DFT results

| formula | symmetry | method | result |
|---|---|---|---|
| ordered Sn0.875Ge0.125 | No. 215 | PET-OMAD-S (machine-learned potential) | unit cell volume 265.5 Å³; number of atoms in the cell 8; volume per atom 33.19 Å³ |
| Pt3Ag2 | No. 12 | optB88-vdW | unit cell volume 164.0 Å³; number of atoms in the cell 10 |
| La2Y4Li5Cu | I4/mmm | DFT (PBEsol) | unit cell volume (24 atoms) 591.4 Å³ |
| CaMn2Ge2 | No. 139 | DFT (PBE) | unit cell volume (10 atoms) 181.5 Å³ |
| Mg2Rh5Si3 | No. 36 | r2SCAN meta-GGA | unit cell volume 569.2 Å³; number of atoms in the cell 40 |
| RbCs3KF5 | Cm | r2SCAN meta-GGA | unit cell volume 489.0 Å³; number of formula units Z 2 |
| scandium aluminate | No. 161 | SevenNet-l3i5 (machine-learned potential) | unit cell volume (hexagonal axes, 30 atoms) 301.5 Å³ |
| FrLi3S2 | No. 164 | DFT (PBEsol) | unit cell volume (Z = 1) 191.9 Å³ |